Tl2O in P63mc | HSE06 with spin-orbit coupling | CBM spin splitting (HSE06): 0.000 meV | energy gap E_g from the HSE06 hybrid functional with spin–orbit interaction: 1.06 eV | spin splitting at the top of the valence band with the HSE06 hybrid functional: 8 meV | HSE06 linear spin-splitting constant α_CBM: 0.00 eV Å | offset of the smallest direct gap above the band gap from the HSE06 hybrid functional with spin-orbit interaction: 0.09 eV | valley splitting energy at the top of the valence band with the HSE06 hybrid functional: 0.000 meV